DFT-r2SCAN gives Mg2GaO2(BO3) (Pbam) a hole polaron coupling constant α of 6.5 and an electron Fröhlich coupling constant of 1.7.
DFT-r2SCAN gives LiNbO2 (R3m) a hole polaron coupling constant α of 0.80 and an electron Fröhlich coupling constant of 1.7.